DFT results

According to DFT-PBEsol, ZnGeN2 (space group R3m) has a conventional cell volume (hexagonal axes, 12 atoms) of 138.6 Å³.
At the DFT-r2SCAN level, Hg2Be3S5 (space group No. 160) shows a conventional cell volume (hexagonal axes, 30 atoms) of 554.2 Å³.
According to HSE06+D3, Xe (space group No. 225) (remark: doubtful: two programs disagree under rVV10) has a conventional cell volume of 287.9 Å³, a number of atoms in the cell of 4 and a volume per atom of 71.96 Å³.
According to DFT-r2SCAN, BaAg2MgF6 (space group No. 14) has a conventional cell volume (20 atoms) of 304.0 Å³.
According to r²SCAN+rVV10, NiAgCu2Al6 (space group No. 156) has a conventional cell volume (10 atoms) of 148.7 Å³.
At the r²SCAN+U+rVV10 level, CrRuSbO7 (space group No. 5) shows a conventional cell volume (Z = 4) of 421.2 Å³.
At the r²SCAN+U level, Cu5V12O30 (space group P-1) shows a conventional cell volume (47 atoms) of 549.4 Å³.
According to DFT (LDA), m-Li2ZrO3 has a conventional cell volume of 230.9 Å³, a number of formula units Z of 4 and a volume per atom of 9.620 Å³.